Calculated properties

* Li2O2 (P-62m): DFT-r2SCAN conventional cell volume 96.36 Å³, number of atoms in the cell 12, volume per atom 8.030 Å³
* LiCa (Cmcm): DFT-PBE unit cell volume (Z = 4) 255.9 Å³, volume per atom 31.99 Å³
* A15 Mo3Sn: optB88-vdW cell volume V (8 atoms) 135.6 Å³
* Cs2FeBrF6 (I4/mmm): DFT-r2SCAN unit cell volume (20 atoms) 398.7 Å³, volume per atom 19.94 Å³
* Ba2PaP3 (C2/m): r2SCAN+rVV10 conventional cell volume (24 atoms) 712.6 Å³
* RbAlSi (P63/mmc): r2SCAN+rVV10 cell volume V 179.9 Å³, number of formula units Z 2
* HfZr2Ti6CN2 (Cm): PET-OMat-S (machine-learned potential) unit cell volume (Z = 2) 368.4 Å³
* CsCaBr3 (Cmcm): PET-OMat-S (machine-learned potential) volume of the unit cell 754.0 Å³, number of formula units Z 4
* V8Mn2Fe (C2/m): DFT-r2SCAN unit cell volume 274.3 Å³, number of atoms in the cell 22, volume per atom 12.47 Å³
* Cs2ClBr (R-3m): PBEsol+D3(BJ) unit-cell volume (hexagonal axes) 497.2 Å³, number of atoms in the cell 12
* Rb2TaNbO6 (Pmm2): CHGNet 0.3.0 (machine-learned potential) cell volume V 140.2 Å³, number of formula units Z 1
* BaSr2CaMg4Co4Ga8 (I4/mmm): DFT-PBEsol unit cell volume (40 atoms) 807.9 Å³
* TaNb2AsP2 (Cm): PET-OMat-S (machine-learned potential) unit-cell volume 399.2 Å³, number of formula units Z 4
* Pd3Ag2Hg2 (C2/c): BEEF-vdW unit cell volume (Z = 4) 513.6 Å³
* Hf2TiPd4Sb4 (I-42m): DFT-r2SCAN conventional cell volume (Z = 2) 486.9 Å³
* CrFe3As4 (P-42m): DFT-r2SCAN unit-cell volume 170.5 Å³, number of atoms in the cell 8